Simulation summary

| formula | symmetry | case | method | emission FWHM at 300 K for electron capture in charge state -1 [eV] |
|---|---|---|---|---|
| Ca2SrSe3 | P-3m1 | V_Ca center | r2SCAN+rVV10 with HSE06 band edges | 0.36 |